DFT results

When orthorhombic Pb3Si [Pmma] is calculated with DFT-PBEsol, the volume of the conventional unit cell (8 atoms) is 280.8 Å³.

We ran r2SCAN+rVV10 on triclinic Ca4TiSi4O14·5H2O [P1] and found that its volume of the conventional unit cell (38 atoms) is 370.9 Å³.

When Zr2TeSe [P-6m2] is calculated with SevenNet-l3i5 (machine-learned potential), the volume of the conventional unit cell is 88.80 Å³ and the number of atoms in the cell is 4.

We ran CHGNet 0.3.0 (machine-learned potential) on hexagonal silicon disulfide [P6222] and found that its volume of the conventional unit cell (Z = 3) is 265.9 Å³.